Calculated properties

Within r²SCAN, K2NaBP2 (C2/m) is found to have a volume of the unit cell (Z = 4) of 650.4 Å³.
OZr₂ (Pnnm, no. 58) was studied in r2SCAN+rVV10, where its volume of the unit cell equals 94.56 Å³, its number of atoms in the cell equals 6 and its volume per atom equals 15.76 Å³.
Within r²SCAN, Rb2ThPbS4 (P2/m) is found to have a volume of the unit cell (8 atoms) of 242.7 Å³.
Within PET-OMat-S (machine-learned potential), NiZnSn8 (C222) is found to have a volume of the unit cell of 494.7 Å³ and a number of atoms in the cell of 20.
Within r²SCAN, BiCaClO₂ (P2₁/m, no. 11) is found to have a volume of the unit cell (10 atoms) of 198.0 Å³ and a volume per atom of 19.80 Å³.
Within HSE06, chalcopyrite CuGaS₂ is found to have a volume of the unit cell (Z = 4) of 303.2 Å³.
H₃NO₂S₂ (Cm, no. 8) was studied in r2SCAN+D4, where its volume of the unit cell equals 374.4 Å³ and its number of formula units Z equals 4.
Within r²SCAN, Ba₈C₈F₁₆O₂₄TcZn₇ (Pm, no. 6) is found to have a volume of the unit cell of 806.4 Å³ and a number of atoms in the cell of 64.
Within HSE06, Ca₃NSb (P6₃/mmc, no. 194) is found to have a volume of the unit cell of 242.5 Å³ and a number of atoms in the cell of 10.
SnSi4 (Imm2) was studied in PBEsol, where its volume of the unit cell equals 449.8 Å³ and its number of atoms in the cell equals 20.
Within LDA, Cd2STe (P3m1) is found to have a volume of the unit cell of 113.5 Å³ and a number of formula units Z of 1.
O₆TaTi₂ (P-31m, no. 162) was studied in r²SCAN, where its volume of the unit cell (9 atoms) equals 95.94 Å³ and its volume per atom equals 10.66 Å³.
Within r²SCAN, AlFeHf (Cmcm, no. 63) is found to have a volume of the unit cell of 377.0 Å³ and a number of formula units Z of 8.
Pd₂Si₂Y (I4/mmm, no. 139) was studied in PET-OMAD-S (machine-learned potential), where its volume of the unit cell (10 atoms) equals 166.3 Å³.
Within r²SCAN, CoIrSi₄ (P4/mmm, no. 123) is found to have a volume of the unit cell of 82.67 Å³, a number of atoms in the cell of 6 and a volume per atom of 13.78 Å³.
ScZr (C2/m, no. 12) was studied in r²SCAN, where its volume of the unit cell equals 191.0 Å³, its number of formula units Z equals 4 and its volume per atom equals 23.87 Å³.